Simulation summary

Calculations on trigonal ZnCrTeO6 in P-31c with DFT (r2SCAN) yield a Zn 3d PDOS per atom integrated over occupied states of 9.9, a zinc 3d band centre (filled states only, valence band top at zero) of -4.93 eV, a Cr 3d PDOS per atom integrated over occupied states of 3.9, a chromium 3d band centre (filled states only, valence band top at zero) of -3.04 eV, a Te 5s PDOS per atom integrated over occupied states of 0.7 and a tellurium 5s band centre (filled states only, valence band top at zero) of -10.17 eV.
With r2SCAN+SOC, we obtain for rhombohedral Ga4N3P in R3m a density of states within about 0.4 eV of the Fermi energy of 0.048 states/eV per atom.
With DFT (PBEsol), we obtain for tetragonal Ti2Pd2NiCuZn2 in P-4m2 an E_f of -0.4 eV/atom.
Calculations on rhombohedral Ta3C2 in R-3m with DFT (r2SCAN) yield an absorption cross section per unit volume of a small sphere in water from 400 to 700 nm of 14 μm²/μm³ and an absorption cross section per unit volume of a small sphere in water from 700 to 1350 nm of 5.6 μm²/μm³.
Calculations on tetragonal La2NBi in P4/nmm with DFT (r2SCAN) yield a V/N of 28 Å^3/atom.
Calculations on monoclinic Tl2Sc2SnSe6 in C2/m with r2SCAN+rVV10 yield a m_e* of 0.63 mₑ.
With DFT (r2SCAN), we obtain for cubic Sc3AuN in Pm-3m a total m_s (with SOC) of 0.69 μB per formula unit.
With DFT (LDA), we obtain for InIrLi2 in I4/mmm (remark: doubtful) a density of states within about 0.2 eV of the Fermi energy of 0.338 states/eV per atom and a Fermi-surface average of v_F of 7.720 10⁵ m/s.
With DFT (r2SCAN), we obtain for Heusler Co2VAl a mass density of 6.95 g cm⁻³, a ΔE vs. competing phases of -81 meV/atom, an atomisation energy per atom of 4.87 eV/atom and a total density of states (TDOS) at E_F of 0.28 per eV per atom.
With r2SCAN+rVV10, we obtain for triclinic PdSeBr2 in P-1 a m_dh* of 3.8 mₑ, an effective valence band density of states (300 K) of 1.8e+20 per cm³ and an energy separation between the two highest valence bands of 0.01 eV.
With DFT (r2SCAN), we obtain for tetragonal Ba5AgIn2 in I4/mcm an electron population outside the atomic regions per formula unit of 0.05.
Calculations on the Lu(0001)/CaF2(111) interface with r2SCAN+rVV10 yield a minimum distance across the interface d_min of 2.13 Å and an interface dipole Δ of 1.70 eV.
With hybrid DFT (HSE06), we obtain for Cs2SCl4Br2 in I4/mmm a unit-cell parameter a of 7.593 Å, a unit-cell parameter c of 10.34 Å, a mass density of 3.339 g cm⁻³ and a nearest-neighbor distance averaged over all atoms of 2.667 Å.
With hybrid DFT (HSE06), we obtain for p-type conduction in hexagonal ErAgSi in P-62m a thermoelectric power (TEP) at 900 K with doping of 1e+18 per cubic centimetre of -13 μV/K, a thermoelectric power (TEP) at 900 K with doping of 1e+19 per cubic centimetre of -13 μV/K, a thermoelectric power (TEP) at 900 K with doping of 1e+20 per cubic centimetre of -6 μV/K and a thermoelectric power (TEP) at 900 K with doping of 1e+21 per cubic centimetre of 55 μV/K.
With DFT (r2SCAN), we obtain for orthorhombic IrCu3Zn4 in Pmma an interband imaginary permittivity ε″ at 0.5 eV of 112, an interband imaginary permittivity ε″ at 0.75 eV of 54, an interband imaginary permittivity ε″ at 1 eV of 36, an interband imaginary permittivity ε″ at 1.25 eV of 27, an interband imaginary permittivity ε″ at 1.5 eV of 19 and an interband imaginary permittivity ε″ at 2 eV of 13.
Calculations on rhombohedral ordered In0.2Ga0.2Al0.6N in R3m (+1.5% biaxial strain in the (0001) plane) with DFT (LDA) yield a calculated E_g^dir of 1.532 eV.